{"formula": "rhombohedral Tl₄BaSnTe₄", "sg": "R3̄m, no. 166", "xc": "r²SCAN+rVV10", "shear modulus [GPa]": 12, "Young's modulus [GPa]": 31}
{"formula": "Zr4Nb5Ga", "sg": "P4mm", "xc": "PBE", "shear modulus [GPa]": 24, "Young's modulus [GPa]": 67}
{"formula": "BeBON", "sg": "P3m1", "xc": "PBE", "shear modulus [GPa]": 235, "Young's modulus [GPa]": 551}
{"formula": "rhombohedral KTa(PO₄)₂", "sg": "R3̄, no. 148", "xc": "r2SCAN", "shear modulus [GPa]": 24, "Young's modulus [GPa]": 50}